DFT results

Q: What does r²SCAN give for In6B [P-3m1]?
A: The net magnetic moment μ is 0.00 μB per atom.

Q: What does PBEsol+SOC give for Cs2KVBr6 [Fm-3m] (magnetic ordering: ferromagnetic)?
A: The net magnetic moment μ is 0.20 μB per atom.

Q: What does PBE0 give for ScGaO3 [C2/m]?
A: The net magnetic moment μ is 0.00 μB per atom.

Task: estimate the r²SCAN+U+rVV10 result for Cs2NaCoCl6 [Immm].
Answer: net magnetic moment μ 0.00 μB per atom